DFT results

With DFT (r2SCAN), we obtain for SrCdAsF in P4/nmm a volume of the unit cell (8 atoms) of 169.4 Å³. With r2SCAN+U, we obtain for SrMnAsO6 in P312 a volume of the unit cell (9 atoms) of 113.5 Å³.